First-principles data

At the PET-MAD-S 1.6 (machine-learned potential) level, GeBiSbS₄ in #119 shows a unit cell volume (14 atoms) of 334.9 Å³ and a volume per atom of 23.92 Å³.
According to r2SCAN+U, CaLaFeMoO₆ in #7 has a unit cell volume of 243.6 Å³ and a number of formula units Z of 2.
At the PBEsol level, In₃GaSb₃As in #38 shows a unit cell volume of 503.5 Å³ and a number of formula units Z of 2.
At the r2SCAN level, Nb₄CrFe₃ in #123 (remark: doubtful) shows a unit cell volume of 117.4 Å³ and a number of atoms in the cell of 8.
At the r2SCAN level, LaMg4Cu in P-62m shows a unit cell volume of 419.0 Å³ and a number of atoms in the cell of 18.
At the r2SCAN level, TiTc₃ in #225 shows a unit cell volume of 232.3 Å³ and a number of formula units Z of 4.
At the r2SCAN level, Eu2Ta5O9 in P4/mmm shows a unit cell volume of 205.3 Å³ and a number of formula units Z of 1.
According to PBEsol, NiAl₂ in #139 has a unit cell volume of 178.0 Å³ and a number of atoms in the cell of 12.
At the r2SCAN level, Ba₂C₂O in #12 shows a unit cell volume (10 atoms) of 221.6 Å³.
According to CHGNet 0.3.0 (machine-learned potential), Ga₂NAs in #160 has a unit cell volume (hexagonal axes) of 208.3 Å³, a number of atoms in the cell of 12 and a volume per atom of 17.36 Å³.
According to r2SCAN, B2 ZrRu has a unit cell volume of 34.63 Å³ and a number of atoms in the cell of 2.
According to r2SCAN+U, Fe₃RhF₁₂ in #167 has a unit cell volume (hexagonal axes, Z = 6) of 1184 Å³ and a volume per atom of 12.33 Å³.
According to r2SCAN, LaPt3B in P4mm has a unit cell volume (Z = 1) of 83.88 Å³.
According to r2SCAN+rVV10, Ba₂MgZn₃As₄ in #132 has a unit cell volume of 466.4 Å³, a number of formula units Z of 2 and a volume per atom of 23.32 Å³.
At the PBE level, ZrVN2 in Pmmn shows a unit cell volume (Z = 2) of 84.87 Å³.
According to CHGNet 0.3.0 (machine-learned potential), Fe₄Co in #12 has a unit cell volume of 109.6 Å³ and a number of atoms in the cell of 10.